Crystal & Space group & Theory & Result \\
\hline
intermetallic Sc3NiAl5 & P-62m, hexagonal & DFT-r2SCAN & unit cell volume (9 atoms) 158.0 Å³ \\
Al5P2As2N & R3m, rhombohedral & DFT-HSE06 & unit-cell volume (hexagonal axes, 30 atoms) 577.3 Å³ \\
intermetallic Ca6In5Bi & Cmmm, orthorhombic & DFT-r2SCAN & unit cell volume 691.2 Å³; number of formula units Z 2; volume per atom 28.80 Å³ \\
oP10-CrB4 & - & DFT-PBEsol & cell volume 72.09 Å³; number of formula units Z 2 \\
magnesium zinc selenide (MgZnSe2) & P4/mmm, tetragonal & DFT-PBE & cell volume V (4 atoms) 80.64 Å³ \\
perovskite YTiO3 & Pnma, orthorhombic & r2SCAN+U & conventional cell volume (Z = 4) 232.4 Å³; volume per atom 11.62 Å³ \\
indium chromium oxide (In3Cr5O12) & I213, cubic & r2SCAN+U & cell volume V (80 atoms) 888.8 Å³ \\
Sr6Au5Sn & Immm & DFT-r2SCAN & unit cell volume 687.6 Å³; number of formula units Z 2; volume per atom 28.65 Å³ \\